crystal & symmetry & case & functional & remark & result & experimental value \\
\hline
CeRh$_{2}$B$_{2}$C & I4/mmm & - & r²SCAN & - & ħω_p 1.96 eV; Fermi-surface rms average of v$_{F}$ 2.67 ×10⁵ m/s; ρλ 41.2 ×10⁻¹⁶ Ω m²; ω$_{p}$,min 1.85 eV; max. plasma freq. 2.01 eV; ρλ along the most favorable axis 39.6 ×10⁻¹⁶ Ω m² & - \\
C$_{7}$H$_{4}$AgNO$_{5}$ & P2$_{1}$/c & - & r²SCAN+rVV10 & - & effective mass of electrons in the layer plane 2.1 mₑ; density-of-states mass of conduction electrons 2.1 mₑ; effective density of states in the conduction band at 300 K 7.4e+19 per cm³; energy separation to the next conduction band 0.00 eV; effective hole mass 4.2 mₑ; in-plane effective mass of holes 2.9 mₑ & - \\
Hf$_{9}$TiIn$_{2}$ & P4/mmm & - & r²SCAN & - & resistivity–mean free path product along the worst axis 29.4 ×10⁻¹⁶ Ω m² & - \\
stannous sulfide (SnS) & Pnma & - & dielectric-dependent hybrid r²SCAN & - & theoretical E$_{g}$^SOC 1.31 eV & band gap 1.1 eV (herzenbergite, indirect) \\
La6Ge2BiSe3 & C2/m & - & r²SCAN+rVV10 & - & Im ε$_{inter}$ at ħω = 0.5 eV 0.66; Im ε$_{inter}$ at ħω = 0.75 eV 2.8; Im ε$_{inter}$ at ħω = 1 eV 6.5; Im ε$_{inter}$ at ħω = 1.25 eV 8.9; Im ε$_{inter}$ at ħω = 1.5 eV 9.5; Im ε$_{inter}$ at ħω = 2 eV 7.3 & - \\
HfZrIr$_{2}$Sb$_{2}$ & Pm & - & r²SCAN & - & hole effective mass along the b axis 0.52 mₑ; hole effective mass at 7° from the c axis 0.56 mₑ; hole effective mass at 7° from the a* axis 0.59 mₑ & - \\
AgCuZnPbSe$_{4}$ & I$\bar{4}$ & - & GGA-PBEsol & - & atomic volume 24.8 Å^3/atom & - \\
Ag$_{2}$CdSnSe$_{3}$S (010) & P1 & - & r²SCAN+rVV10 & perhaps lowered by a distortion & E$_{surf}$ 0.45 J m⁻² & - \\
2D heterostructure ZrNBr/ZrSe$_{3}$ & - & - & r²SCAN+rVV10 with HSE06 band edges & this method failed a lab check: barrier for holes & valence band lineup (ZrSe$_{3}$ measured from ZrNBr) 1.213 eV & - \\
Ti$_{3}$GeO$_{8}$ & C222 & native Ge interstitial & r²SCAN with HSE06 band edges & further charges may be stable & transition level ε(3+/4+) measured from the VBM 3.44 eV; transition level ε(2+/3+) measured from the VBM 3.44 eV & - \\
Ag3AsS4 & P-43n & - & r²SCAN shifted to the HSE06 gap & - & long-wavelength refractive index 2.65; ion-clamped dielectric constant 7.04; optical constant n at 589 nm 2.98; threshold energy for direct absorption of 1 per micrometer 2.16 eV; theoretical onset–gap separation (E$_{onset}$ − E$_{gap}$) 0.77 eV; threshold energy for direct absorption of 10 per micrometer 2.55 eV & - \\
Rh$_{2}$MnGa & P4/mmm & - & r²SCAN & - & average Bader charge of Rh -0.72 e; average Bader charge of Mn 0.87 e; average Bader charge of Ga 0.57 e & - \\